Simulation summary

We ran PET-OMAD-S (machine-learned potential) on Sc3GaN4 (Pmmn) and found that its volume is 10.7 Å³ per atom.
We ran PET-OMat-S (machine-learned potential) on TaHfMo₄ (P3̄m1, trigonal) and found that its bulk modulus is 205 GPa.
We ran hybrid DFT (HSE06) on antisite N on the B sublattice in boron nitride (BN) (P6₃/mmc, hexagonal) (remark: further charges may be stable; The perfect crystal gains by a distortion that a defect or a carrier set off in another calculation, so it is probably unstable at 0 K, and these numbers are for the undistorted form) and found that its transition level above valence band (+1/0) is 1.46 eV and its transition level below conduction band (+1/0) is 3.30 eV.
We ran r2SCAN+rVV10 on ordered Cs₁.₅Li₀.₅PaSe₃ (C2/m, monoclinic) and found that its net magnetic moment is 0.00 μB per atom.